According to r2SCAN meta-GGA, CaSc2Cu4Si4 in Immm has a Sc quadrupolar coupling magnitude of 11.3 MHz, a highest NQR transition frequency for Sc of 2.41 MHz, a Vzz(Cu) of -1.51 ×10²¹ V/m², a Cu-site field-gradient asymmetry parameter of 0.67, a Cu quadrupolar coupling magnitude of 8.04 MHz and a highest NQR transition frequency for Cu of 4.31 MHz. According to r2SCAN meta-GGA, ZrMnSn in P63/mmc has a Mn quadrupolar coupling magnitude of 32.9 MHz, a highest NQR transition frequency for Mn of 9.86 MHz, a Vzz(Sn) of 10.9 ×10²¹ V/m² and a Sn-site field-gradient asymmetry parameter of 0.00. According to r2SCAN meta-GGA, CaLaPd4Al2 in P-6m2 has a La quadrupolar coupling magnitude of 63.4 MHz, a highest NQR transition frequency for La of 13.6 MHz, a Vzz(Al) of 3.49 ×10²¹ V/m², an Al-site field-gradient asymmetry parameter of 0.00, an Al quadrupolar coupling magnitude of 12.4 MHz and a highest NQR transition frequency for Al of 3.71 MHz. According to r2SCAN meta-GGA, Ca2Ni3CuSi4 in P-4m2 has a Cu quadrupolar coupling magnitude of 7.14 MHz and a highest NQR transition frequency for Cu of 3.57 MHz. At the r2SCAN+rVV10 level, RbK2InBr4 in P2/m shows an In quadrupolar coupling magnitude of 10.3 MHz and a highest NQR transition frequency for In of 1.71 MHz. At the r2SCAN meta-GGA level, La6MgRu2 in C2/m shows a Ru quadrupolar coupling magnitude of 225 MHz and a highest NQR transition frequency for Ru of 67.5 MHz. According to r2SCAN meta-GGA, WC-type vanadium(III) nitride has a N quadrupolar coupling magnitude of 0.071 MHz and a highest NQR transition frequency for N of 0.053 MHz. According to r2SCAN meta-GGA, Sr2LaWN4 in Pmn21 has a La quadrupolar coupling magnitude of 47.5 MHz, a highest NQR transition frequency for La of 9.98 MHz, a Vzz(W) of 18.4 ×10²¹ V/m² and a W-site field-gradient asymmetry parameter of 0.24. According to r2SCAN meta-GGA, ScCr6Si6 in P6/mmm has a Cr quadrupolar coupling magnitude of 17.9 MHz and a highest NQR transition frequency for Cr of 9.14 MHz. According to r2SCAN meta-GGA, SrCa2Zn2In2 in R-3m has a Ca quadrupolar coupling magnitude of 1.12 MHz, a highest NQR transition frequency for Ca of 0.239 MHz, a Vzz(Zn) of 8.56 ×10²¹ V/m², a Zn-site field-gradient asymmetry parameter of 0.00, a Zn quadrupolar coupling magnitude of 25.2 MHz and a highest NQR transition frequency for Zn of 7.57 MHz. According to r2SCAN+U, MnNbF6 in P-1 has a Nb quadrupolar coupling magnitude of 90.1 MHz and a highest NQR transition frequency for Nb of 14.0 MHz. According to r2SCAN meta-GGA, Zr2MoB6 in P6/mmm has a Mo quadrupolar coupling magnitude of 1.09 MHz, a highest NQR transition frequency for Mo of 0.327 MHz, a Vzz(B) of -0.46 ×10²¹ V/m², a B-site field-gradient asymmetry parameter of 0.15, a B quadrupolar coupling magnitude of 0.455 MHz and a highest NQR transition frequency for B of 0.228 MHz. At the r2SCAN meta-GGA level, SrAlCmO4 in I4mm shows an Al quadrupolar coupling magnitude of 5.11 MHz and a highest NQR transition frequency for Al of 1.53 MHz. At the r2SCAN meta-GGA level, BaPdO2 in Cmcm shows an O quadrupolar coupling magnitude of 7.06 MHz and a highest NQR transition frequency for O of 2.12 MHz. According to r2SCAN+U, CsRb2UO4 in C2/m has a Rb quadrupolar coupling magnitude of 25.9 MHz and a highest NQR transition frequency for Rb of 13.9 MHz. At the r2SCAN meta-GGA level, Y2Fe2Al in P4/mbm shows an Al quadrupolar coupling magnitude of 6.65 MHz and a highest NQR transition frequency for Al of 1.99 MHz. According to r2SCAN meta-GGA, Ca2RuZn6 in P-3m1 has a Ru quadrupolar coupling magnitude of 12.8 MHz, a highest NQR transition frequency for Ru of 3.83 MHz, a Vzz(Zn) of -4.46 ×10²¹ V/m², a Zn-site field-gradient asymmetry parameter of 0.05, a Zn quadrupolar coupling magnitude of 13.2 MHz and a highest NQR transition frequency for Zn of 3.95 MHz. According to r2SCAN meta-GGA, SrMgZnGa2 in I-4m2 has a Mg quadrupolar coupling magnitude of 3.23 MHz, a highest NQR transition frequency for Mg of 0.970 MHz, a Vzz(Zn) of -0.50 ×10²¹ V/m², a Zn-site field-gradient asymmetry parameter of 0.00, a Zn quadrupolar coupling magnitude of 1.48 MHz and a highest NQR transition frequency for Zn of 0.443 MHz. At the r2SCAN meta-GGA level, Ca2Zn3GaAl4 in P-4m2 shows a Ga quadrupolar coupling magnitude of 19.0 MHz and a highest NQR transition frequency for Ga of 9.50 MHz. According to r2SCAN+rVV10, KLaPo2 in R-3m has a La quadrupolar coupling magnitude of 5.42 MHz, a highest NQR transition frequency for La of 1.16 MHz, a Vzz(Po) of 1.05 ×10²¹ V/m² and a Po-site field-gradient asymmetry parameter of 0.00. At the r2SCAN meta-GGA level, Sr2Ni2Rh in Immm shows a Ni quadrupolar coupling magnitude of 11.1 MHz, a highest NQR transition frequency for Ni of 6.03 MHz, a Vzz(Rh) of 3.49 ×10²¹ V/m² and a Rh-site field-gradient asymmetry parameter of 0.50. At the r2SCAN+rVV10 level, KGeVTe3 in P21/m shows a Ge quadrupolar coupling magnitude of 34.5 MHz, a highest NQR transition frequency for Ge of 5.74 MHz, a Vzz(V) of 3.00 ×10²¹ V/m², a V-site field-gradient asymmetry parameter of 0.56, a V quadrupolar coupling magnitude of 3.78 MHz and a highest NQR transition frequency for V of 0.783 MHz. At the r2SCAN meta-GGA level, Ba2Mg3InGe4 in P-4m2 shows an In quadrupolar coupling magnitude of 20.8 MHz and a highest NQR transition frequency for In of 3.46 MHz. According to r2SCAN+U, BaSm2CoO5 in Immm has a Co quadrupolar coupling magnitude of 125 MHz and a highest NQR transition frequency for Co of 26.6 MHz. At the r2SCAN meta-GGA level, La2Ir2Ge in C2/c shows a Ge quadrupolar coupling magnitude of 12.8 MHz and a highest NQR transition frequency for Ge of 2.13 MHz. According to r2SCAN+rVV10, IrSCl in P3m1 has a Cl quadrupolar coupling magnitude of 8.33 MHz and a highest NQR transition frequency for Cl of 4.16 MHz. According to r2SCAN+rVV10, InGa2I3 in I4/mmm has a Ga quadrupolar coupling magnitude of 5.11 MHz and a highest NQR transition frequency for Ga of 2.55 MHz.